Computed values

r2SCAN run on rhombohedral SmOF (remark: other calculations of this phase find no net moment) finished: net moment = 5.00 μB/formula unit
PBE+U run on Cu3Eu2P2As2 (Ibam) (remark: another spin order may be lower) finished: magnetic moment = 13.90 μB per formula unit
PBE run on GaRh2Li (Fm-3m) finished: total spin moment = 0.00 μB/formula unit
HSE06 run on SnGaSbO6 (P312) finished: magnetic moment = 0.00 μB/formula unit